Sr₂SmCu₂GaO₇ (Ima2) by r²SCAN (remark: 4f levels left out) => spontaneous polarisation 23.1 μC/cm², switching barrier upper bound 43.9 meV/atom, polar well depth upper bound 43.9 meV/atom, ideal switching field upper bound 36.3 MV/cm, non-polar reference's energy above the crystal 43.9 meV/atom